Compound	Space group	Case	Theory	Remark	Result
ErCr₄Al₈	I4/mmm, no. 139	-	r2SCAN	4f levels left out	computed band-gap energy 0.00 eV
Sr2LaBiO6	P21/c	-	r2SCAN	-	Bi 6p PDOS per atom integrated over occupied states 1.1; occupied Bi 6p band centre relative to the VBM -3.35 eV; O 2p PDOS per atom integrated over occupied states 5.0; occupied O 2p band centre relative to the VBM -1.31 eV
Pd₂CuAl	Cmmm, no. 65	-	PET-OMat-S (machine-learned potential)	-	lowest q = 0 optical phonon frequency ν_opt (minus sign if imaginary) -35.35 cm⁻¹
Ti₃Ni₄Bi₂Sb₂	I4̄2m, no. 121	at 600 K	r2SCAN	-	cubic force at classical thermal amplitudes (% of harmonic) 21; four-phonon percentage of the total scattering rate of heat-carrying phonons 5; Wigner coherence term as a percentage of total κ_L 4
Hf-Al-Si-Zr-O-N glass (cation ratio Hf:Al:Si:Zr = 44:29:17:10, N/(N+O) = 0.19)	-	-	r2SCAN+rVV10	a learned potential made the glass	c_v (harmonic, 500 K) 0.453 J/(g K); c_v (harmonic, 600 K) 0.474 J/(g K)
3C-SiC (100) covered by Cd	-	-	r2SCAN	-	interface energy E_int 1.81 J/m²
Mg₆PtBi₂	P6̄2m, no. 189	-	r2SCAN	-	unscreened intraband plasma energy 4.28 eV; smallest principal value of unscreened ħω_p 3.70 eV; energy of the lowest plasmon mode 12.77 eV; solar energy absorption of an opaque layer 46 %; daylight transmittance of a 10 nm film 18 %; width of the hyperbolic frequency range 0.00 eV
As₂Te₂Se	R3̄m, no. 166	-	r2SCAN+rVV10 shifted to the HSE06 gap	-	index of refraction at 589 nm for light polarized perpendicular to the c-axis 6.25; n (E ∥ c, λ = 589 nm) 8.29
Ag₂BiGeTe₄	I4̄2m, no. 121	-	r2SCAN+rVV10	-	Te 5p partial density of states at the Fermi level per eV per Te atom 0.19
Sr5N2SeS	Cm	-	RS-DDH	-	computed smallest direct gap 1.890 eV
NiAu₂Zn	P4/mmm, no. 123	-	PET-OMat-S (machine-learned potential)	-	volume per atom 15.1 Å3/atom
Sc₆Pd₇Al₁₆	Fm3̄m, no. 225	-	r2SCAN	-	formation energy per atom -0.77 eV atom⁻¹
Be₁₅CoO₁₆(001) slab	Cm, no. 8	-	r2SCAN	-	γ_surf 1.43 J/m²
Ga₂AlN₂Sb	P3m1, no. 156	-	r2SCAN	-	lowest q = 0 optical phonon frequency ν_opt (minus sign if imaginary) 42.04 cm⁻¹
MnPt₅P	P4/mmm, no. 123	-	r2SCAN	-	formation energy per atom -0.54 eV atom⁻¹
PrCrTeO₆	P3̄1c, no. 163	at 600 K	r2SCAN+U	-	cubic force at classical thermal amplitudes (% of harmonic) 19; four-phonon percentage of the total scattering rate of heat-carrying phonons 8; Wigner coherence term as a percentage of total κ_L 12